{"compound": "VNi3Pt", "space_group": "Cm", "method": "DFT (r2SCAN)", "free-carrier plasma frequency [eV]": 3.23, "vF,rms [×10⁵ m/s]": 2.16, "interconnect figure of merit ρλ [×10⁻¹⁶ Ω m²]": 11.8, "lowest Drude plasma frequency [eV]": 2.75, "largest intraband plasma frequency [eV]": 3.94, "figure of merit ρλ along the optimal transport axis [×10⁻¹⁶ Ω m²]": 8.21}
{"compound": "Zr2AgB3", "space_group": "R-3m", "method": "DFT (r2SCAN)", "bulk modulus B [GPa]": 163}
{"compound": "La2PdIrIn4", "space_group": "Amm2", "method": "optB88-vdW", "heat of formation [eV atom⁻¹]": -0.59}
{"compound": "brookite TiO2", "method": "DFT (r2SCAN)", "energy above the convex hull [meV atom⁻¹]": 0.0, "atomisation energy per atom [eV atom⁻¹]": 6.78, "crystallographic density Dx [g/cm3]": 4.12, "experiment": "density = 4.14 g/cm³ (brookite, specific gravity of mineral); TiO2 (rutile, P42/mnm): cohesive energy = 6.63 eV per atom"}
{"compound": "Ba2MgAs2", "space_group": "Ibam", "method": "hybrid DFT (HSE06)", "computed energy band gap [eV]": 1.24}
{"compound": "Ca2TiNbO6", "space_group": "P21/m", "method": "r2SCAN+U", "band-gap shift per unit pressure [meV/GPa]": -26.6, "computed band gap volume deformation potential [eV]": 4.42, "computed hydrostatic deformation potential of the lowest direct gap (dE/d ln V) [eV]": 4.57, "logarithmic derivative of the magnetic moment with respect to volume": 0.78, "bulk modulus under hydrostatic loading [GPa]": 166}
{"compound": "Ti7TaN8", "space_group": "Fm-3m", "method": "DFT (r2SCAN)", "rms vibrational amplitude of titanium along a single axis at T = 0 K [Å]": 0.040, "rms vibrational amplitude of tantalum along a single axis at T = 0 K [Å]": 0.027, "rms vibrational amplitude of nitrogen along a single axis at T = 0 K [Å]": 0.049}
{"compound": "GaS", "space_group": "P-6m2", "system": "F substitutional on S (F(S)), site 2i at 2/3 1/3 0.15", "method": "r2SCAN+rVV10 with HSE06 band edges", "photoluminescence linewidth at 300 K for recombination of a conduction-band electron with the defect in charge state +1 [eV]": 0.36}
{"compound": "Ti5Si3(0001)/Si(111) interface with C substituted for Si", "system": "1.95×10¹⁴ per cm²", "method": "hybrid DFT (HSE06)", "remark": "another sort of site lies lower; a lone dopant may differ; an idealized interface; the same calculation in r2SCAN failed its lab check", "electron Schottky barrier height [eV]": 0.57, "Schottky barrier height for holes [eV]": 0.59}
{"compound": "Sr2NiIr3Sb4", "space_group": "P-4m2", "method": "DFT (r2SCAN)", "resistivity–mean free path product along the worst axis [×10⁻¹⁶ Ω m²]": 50.4}
{"compound": "C15H13MnN2O4", "space_group": "P-1", "method": "r2SCAN+rVV10", "EFG tensor eigenvalue Vzz for Mn [×10²¹ V/m²]": -5.69, "asymmetry parameter of the electric field gradient at Mn": 0.69, "magnitude of CQ(Mn) [MHz]": 45.4, "position of the highest-frequency peak in the manganese NQR spectrum [MHz]": 12.6}
{"compound": "Th3Ni3Sb4", "space_group": "I-43d", "method": "DFT (r2SCAN)", "computed energy band gap [eV]": 0.88}